formula; space group; case; functional; remark; average electron effective mass [m0]
RbKAlF₅; Pmmm; -; r²SCAN; -; 0.64
C₁₂H₂₄Cl₄CuN₆O₈S₂; P1̄; -; r²SCAN+rVV10; -; 10.00
AgH₃N₃C₃O₃Cl; R3m; -; GGA-PBEsol; doubtful; 3.32
C₆H₅BrN₂O₂; Pna2₁; -; r²SCAN+rVV10; -; 14.00
BaCa₂MgCd₅AsP₅; P3m1; -; r²SCAN, over all directions; -; 0.23
CaAsH; R3m; -; GGA-PBEsol; doubtful: the gap is so narrow that the bands may be inverted; 0.32
Fr₂NaAsBr₆; Fm3̄m; -; r²SCAN; -; 0.43
RbK2H3; Immm; -; r²SCAN; -; 0.54
C₂₀H₈O₂; P2₁/c; -; r²SCAN+D3(BJ); doubtful; 3.78
PbCd3SeTe3; Pmm2; -0.5% biaxial strain in the (001) plane; r²SCAN; -; 0.27
Y5Si3N9; Cmce; -; r²SCAN; -; 1.50
Pb3ZnS4; P4/mmm; -; HISS; -; 0.29
Ag₆V₂O₅(AsO₄)₂; C2/c; -; r²SCAN; -; 3.20
Y₂ZnHfO₆; C2/m; -; HSE; -; 0.54
Rb₃CuGe₄; Pmmn; -; r²SCAN; -; 0.53
ordered GeSe₀.₂₅S₀.₇₅; P1̄; -; r²SCAN+rVV10; -; 0.36
FrRb₂Ag₃Sb₂; R3̄m; -; r²SCAN; -; 0.32
Ho(IO3)3; P21/c; -; r²SCAN; -; 2.20
RbK₂InCl₄; P2/m; -; r²SCAN; -; 0.70
C₄H₅N₃O₂; P1; at a pressure of 2 GPa; BLYP+D3; doubtful; 3.14
Sr₃ZnON₂; P4/mmm; -; r²SCAN; -; 1.10
BaH2TeO2F4; Pmn21; -; r²SCAN; -; 2.90
CuMgO₂; P2₁/m; -; r²SCAN; -; 2.50
Mn₂O(PO₄); Pnnm; -; r²SCAN+U; -; 4.60